Simulation summary

Within r²SCAN, TiRh5Ga4 (P4/mmm) is found to have a plasma frequency ωp of 3.87 eV, a √⟨v_F²⟩ of 4.65 ×10⁵ m/s, a ρ0λ product of 17.8 ×10⁻¹⁶ Ω m², a lowest plasma frequency ωp of 3.75 eV, a highest plasma frequency ωp in any direction of 3.93 eV and a best-axis ρλ of 16.1 ×10⁻¹⁶ Ω m².

Within r²SCAN, NbV6W (Amm2) is found to have a plasma frequency ωp of 4.55 eV, a √⟨v_F²⟩ of 2.97 ×10⁵ m/s, a ρ0λ product of 7.72 ×10⁻¹⁶ Ω m², a lowest plasma frequency ωp of 3.22 eV, a highest plasma frequency ωp in any direction of 6.01 eV and a best-axis ρλ of 4.62 ×10⁻¹⁶ Ω m².

Within r²SCAN, Gd2Mg3Ni2 (Cmmm) is found to have a plasma frequency ωp of 3.47 eV, a √⟨v_F²⟩ of 4.18 ×10⁵ m/s, a ρ0λ product of 18.7 ×10⁻¹⁶ Ω m², a lowest plasma frequency ωp of 2.66 eV, a highest plasma frequency ωp in any direction of 3.87 eV and a best-axis ρλ of 15.5 ×10⁻¹⁶ Ω m².

Within r2SCAN+rVV10, Ca2Sn3Bi3 (P-62m) is found to have a plasma frequency ωp of 3.09 eV, a √⟨v_F²⟩ of 5.55 ×10⁵ m/s, a ρ0λ product of 30.6 ×10⁻¹⁶ Ω m², a lowest plasma frequency ωp of 2.66 eV, a highest plasma frequency ωp in any direction of 3.82 eV and a best-axis ρλ of 20.8 ×10⁻¹⁶ Ω m².

Within r²SCAN, YCo2NiGa4 (R-3m) is found to have a plasma frequency ωp of 3.15 eV, a √⟨v_F²⟩ of 4.00 ×10⁵ m/s, a ρ0λ product of 21.3 ×10⁻¹⁶ Ω m², a lowest plasma frequency ωp of 1.89 eV, a highest plasma frequency ωp in any direction of 3.62 eV and a best-axis ρλ of 16.5 ×10⁻¹⁶ Ω m².

Within r²SCAN, Zr2Ru5ZnSi2 (P4/mbm) is found to have a plasma frequency ωp of 2.71 eV, a √⟨v_F²⟩ of 2.90 ×10⁵ m/s, a ρ0λ product of 21.9 ×10⁻¹⁶ Ω m², a lowest plasma frequency ωp of 2.08 eV, a highest plasma frequency ωp in any direction of 3.65 eV and a best-axis ρλ of 13.1 ×10⁻¹⁶ Ω m².

Within r2SCAN+rVV10, LaAuSb2 (P4/nmm) is found to have a plasma frequency ωp of 4.57 eV, a √⟨v_F²⟩ of 9.25 ×10⁵ m/s, a ρ0λ product of 24.9 ×10⁻¹⁶ Ω m², a lowest plasma frequency ωp of 1.42 eV, a highest plasma frequency ωp in any direction of 5.50 eV and a best-axis ρλ of 17.6 ×10⁻¹⁶ Ω m².

Within r²SCAN, Ba3Ca2Ag2 (C2/m) is found to have a plasma frequency ωp of 2.44 eV, a √⟨v_F²⟩ of 3.13 ×10⁵ m/s, a ρ0λ product of 28.1 ×10⁻¹⁶ Ω m², a lowest plasma frequency ωp of 2.39 eV, a highest plasma frequency ωp in any direction of 2.51 eV and a best-axis ρλ of 25.9 ×10⁻¹⁶ Ω m².

La6Pd2Sn (Immm) was studied in r²SCAN, where its plasma frequency ωp equals 1.85 eV, its √⟨v_F²⟩ equals 2.17 ×10⁵ m/s, its ρ0λ product equals 33.4 ×10⁻¹⁶ Ω m², its lowest plasma frequency ωp equals 1.66 eV, its highest plasma frequency ωp in any direction equals 2.01 eV and its best-axis ρλ equals 29.9 ×10⁻¹⁶ Ω m².

Within r²SCAN, Pd3Ag2Au6 (C2/m) is found to have a plasma frequency ωp of 5.74 eV, a √⟨v_F²⟩ of 9.43 ×10⁵ m/s, a ρ0λ product of 14.6 ×10⁻¹⁶ Ω m², a lowest plasma frequency ωp of 5.04 eV, a highest plasma frequency ωp in any direction of 6.76 eV and a best-axis ρλ of 11.0 ×10⁻¹⁶ Ω m².

Within r²SCAN, Sr2PtAg3 (Cm) is found to have a plasma frequency ωp of 3.72 eV, a √⟨v_F²⟩ of 6.35 ×10⁵ m/s, a ρ0λ product of 23.9 ×10⁻¹⁶ Ω m², a lowest plasma frequency ωp of 3.36 eV, a highest plasma frequency ωp in any direction of 4.12 eV and a best-axis ρλ of 19.3 ×10⁻¹⁶ Ω m².

Mg3NiAu4 (P4/mmm) was studied in r²SCAN, where its plasma frequency ωp equals 6.50 eV, its √⟨v_F²⟩ equals 8.22 ×10⁵ m/s, its ρ0λ product equals 10.4 ×10⁻¹⁶ Ω m², its lowest plasma frequency ωp equals 6.44 eV, its highest plasma frequency ωp in any direction equals 6.63 eV and its best-axis ρλ equals 10.1 ×10⁻¹⁶ Ω m².

La2Zn4Al3Si (P-4m2) was studied in r²SCAN, where its plasma frequency ωp equals 3.56 eV, its √⟨v_F²⟩ equals 5.95 ×10⁵ m/s, its ρ0λ product equals 25.4 ×10⁻¹⁶ Ω m², its lowest plasma frequency ωp equals 2.49 eV, its highest plasma frequency ωp in any direction equals 3.98 eV and its best-axis ρλ equals 21.4 ×10⁻¹⁶ Ω m².

SrIrSb (C2/m) was studied in r2SCAN+rVV10, where its plasma frequency ωp equals 2.35 eV, its √⟨v_F²⟩ equals 4.36 ×10⁵ m/s, its ρ0λ product equals 40.2 ×10⁻¹⁶ Ω m², its lowest plasma frequency ωp equals 2.12 eV, its highest plasma frequency ωp in any direction equals 2.56 eV and its best-axis ρλ equals 34.9 ×10⁻¹⁶ Ω m².

MgIn3Sn (P2_1/c) was studied in r²SCAN, where its plasma frequency ωp equals 4.92 eV, its √⟨v_F²⟩ equals 7.76 ×10⁵ m/s, its ρ0λ product equals 17.0 ×10⁻¹⁶ Ω m², its lowest plasma frequency ωp equals 4.45 eV, its highest plasma frequency ωp in any direction equals 5.61 eV and its best-axis ρλ equals 13.8 ×10⁻¹⁶ Ω m².

Within r²SCAN, Sc3Ru2PdGa3 (P-62m) is found to have a plasma frequency ωp of 3.55 eV, a √⟨v_F²⟩ of 3.63 ×10⁵ m/s, a ρ0λ product of 16.0 ×10⁻¹⁶ Ω m², a lowest plasma frequency ωp of 2.91 eV, a highest plasma frequency ωp in any direction of 4.57 eV and a best-axis ρλ of 10.2 ×10⁻¹⁶ Ω m².

Within r²SCAN, Y3Rh4In4 (Immm) is found to have a plasma frequency ωp of 3.24 eV, a √⟨v_F²⟩ of 4.14 ×10⁵ m/s, a ρ0λ product of 20.5 ×10⁻¹⁶ Ω m², a lowest plasma frequency ωp of 2.63 eV, a highest plasma frequency ωp in any direction of 4.04 eV and a best-axis ρλ of 13.3 ×10⁻¹⁶ Ω m².

Within r²SCAN, Mn2Co5SiB2 (P4/mbm) is found to have a plasma frequency ωp of 2.51 eV, a √⟨v_F²⟩ of 2.43 ×10⁵ m/s, a ρ0λ product of 20.5 ×10⁻¹⁶ Ω m², a lowest plasma frequency ωp of 2.11 eV, a highest plasma frequency ωp in any direction of 3.16 eV and a best-axis ρλ of 13.2 ×10⁻¹⁶ Ω m².

Ca2Pd4Zn5 (Fmmm) was studied in r²SCAN, where its plasma frequency ωp equals 4.15 eV, its √⟨v_F²⟩ equals 6.21 ×10⁵ m/s, its ρ0λ product equals 19.9 ×10⁻¹⁶ Ω m², its lowest plasma frequency ωp equals 2.99 eV, its highest plasma frequency ωp in any direction equals 5.78 eV and its best-axis ρλ equals 11.5 ×10⁻¹⁶ Ω m².

Y3Au3Al8 (C2/m) was studied in r²SCAN, where its plasma frequency ωp equals 3.29 eV, its √⟨v_F²⟩ equals 4.10 ×10⁵ m/s, its ρ0λ product equals 20.3 ×10⁻¹⁶ Ω m², its lowest plasma frequency ωp equals 2.82 eV, its highest plasma frequency ωp in any direction equals 3.56 eV and its best-axis ρλ equals 17.7 ×10⁻¹⁶ Ω m².

Within r²SCAN, EuRuGa (P4/nmm) is found to have a plasma frequency ωp of 3.05 eV, a √⟨v_F²⟩ of 2.63 ×10⁵ m/s, a ρ0λ product of 16.5 ×10⁻¹⁶ Ω m², a lowest plasma frequency ωp of 2.52 eV, a highest plasma frequency ωp in any direction of 3.28 eV and a best-axis ρλ of 15.0 ×10⁻¹⁶ Ω m².

Within r²SCAN, Sr2Zn3Al4Si (P-4m2) is found to have a plasma frequency ωp of 4.04 eV, a √⟨v_F²⟩ of 6.62 ×10⁵ m/s, a ρ0λ product of 21.7 ×10⁻¹⁶ Ω m², a lowest plasma frequency ωp of 2.97 eV, a highest plasma frequency ωp in any direction of 4.49 eV and a best-axis ρλ of 18.5 ×10⁻¹⁶ Ω m².

Within r²SCAN, Mg2Ru2SnGe (P4mm) is found to have a plasma frequency ωp of 2.58 eV, a √⟨v_F²⟩ of 3.74 ×10⁵ m/s, a ρ0λ product of 29.6 ×10⁻¹⁶ Ω m², a lowest plasma frequency ωp of 1.06 eV, a highest plasma frequency ωp in any direction of 3.07 eV and a best-axis ρλ of 21.3 ×10⁻¹⁶ Ω m².

VMoAu (C2/m) was studied in r²SCAN, where its plasma frequency ωp equals 3.95 eV, its √⟨v_F²⟩ equals 4.29 ×10⁵ m/s, its ρ0λ product equals 15.4 ×10⁻¹⁶ Ω m², its lowest plasma frequency ωp equals 2.50 eV, its highest plasma frequency ωp in any direction equals 4.80 eV and its best-axis ρλ equals 10.9 ×10⁻¹⁶ Ω m².